{"compound": "NbIr", "space_group": "P4/mmm", "system": "-2.4% biaxial strain in the (100) plane, other dimensions held", "method": "DFT (LDA)", "density of states within about 0.2 eV of the Fermi level [states/eV per atom]": 0.763, "mean Fermi velocity [10⁵ m/s]": 6.479}
{"compound": "TlTbCdCl₆", "space_group": "P3̄1c", "method": "r2SCAN+rVV10 shifted to the HSE06 gap", "refractive index at 589 nm (across c)": 1.85, "refractive index at 589 nm (along c)": 1.84}
{"compound": "K₆PaO₆", "space_group": "R3̄", "method": "DFT-r2SCAN", "electrons per atom (filled shells, K 3p)": 6.0, "band centre from the valence band top (filled shells, K 3p) [eV]": -12.70, "electrons per atom (filled shells, Pa 6d)": 1.7, "band centre from the valence band top (filled shells, Pa 6d) [eV]": -2.12, "electrons per atom (filled shells, Pa 5f)": 1.6, "band centre from the valence band top (filled shells, Pa 5f) [eV]": -1.13}
{"compound": "EuPdPtAl₂", "space_group": "P4/nmm", "method": "DFT-r2SCAN", "mean Bader basin volume (Eu) [Å³]": 19.1, "mean Bader basin volume (Pd) [Å³]": 25.4, "mean Bader basin volume (Pt) [Å³]": 35.2, "mean Bader basin volume (Al) [Å³]": 8.2}
{"compound": "Pd₅Sn₂", "space_group": "Ibam", "method": "DFT-r2SCAN", "reflectance (450 nm) [%]": 51, "reflectance (550 nm) [%]": 57, "reflectance (633 nm) [%]": 58, "reflectance (650 nm) [%]": 59}
{"compound": "LaY(PO4)2", "space_group": "P-3m1", "method": "DFT-r2SCAN", "electrons per atom (filled shells, La 5d)": 1.0, "band centre from the valence band top (filled shells, La 5d) [eV]": -2.80, "electrons per atom (filled shells, La 4f)": 0.2, "band centre from the valence band top (filled shells, La 4f) [eV]": -1.67, "electrons per atom (filled shells, Y 4d)": 1.1, "band centre from the valence band top (filled shells, Y 4d) [eV]": -3.81}
{"compound": "magnesium orthotellurate (Mg₃TeO₆)", "space_group": "R3̄", "system": "temperature: 300", "method": "DFT-r2SCAN", "lattice thermal conductivity in its best direction at 300 K by the Boltzmann equation in r2SCAN [W/(m K)]": 8.40, "mean lattice thermal conductivity with one isotope of each element at 300 K by the Boltzmann equation in r2SCAN [W/(m K)]": 8.49, "share of the heat-carrying phonons' scattering that is by four-phonon collisions at 300 K by the Boltzmann equation in r2SCAN [%]": 5.0, "free path beyond which half of the heat is carried at 300 K by the Boltzmann equation in r2SCAN [nm]": 44.6, "lattice thermal conductivity along a at 300 K by the Boltzmann equation in r2SCAN [W/(m K)]": 8.39, "lattice thermal conductivity along b at 300 K by the Boltzmann equation in r2SCAN [W/(m K)]": 8.39}
{"compound": "Cs₃LiTi₇O₁₆", "space_group": "P1", "system": "F_O, site 1a at 0.15 0.44 0.23, in the growth that favours it most", "method": "r2SCAN with HSE06 band edges", "remark": "further charges may be stable; Its formation energy is below zero at every Fermi level, so either the crystal takes up this defect in bulk, or a competing phase that would limit it isn't listed", "formation energy with Fermi level in mid gap [eV]": -1.57}
{"compound": "NaZr₂TiF₁₁", "space_group": "C2/m", "method": "DFT-HSE06", "calculated band gap [eV]": 1.8}
{"compound": "Be2ZnSSe2", "space_group": "Cmc21", "method": "PET-MAD-S 1.6 (machine-learned potential)", "shear modulus (Hill average) [GPa]": 47.85, "Young's modulus (Hill average) [GPa]": 119.3, "Poisson's ratio (Hill average)": 0.247, "longitudinal speed of sound in a polycrystal [km/s]": 5.802, "transverse speed of sound in a polycrystal [km/s]": 3.363, "elastic Debye temperature [K]": 424.9}
{"compound": "Hf2WAl3", "space_group": "R-3m", "system": "+3% uniaxial strain along [0001], other dimensions held", "method": "DFT-r2SCAN", "remark": "without LO-TO splitting", "highest zone-center phonon frequency [cm-1]": 487}
{"compound": "BiZnF₆", "space_group": "P3̄1c", "system": "(101̄1) surface, top layer F, then F, ZnF and Bi", "method": "DFT-r2SCAN", "work function [eV]": 8.3}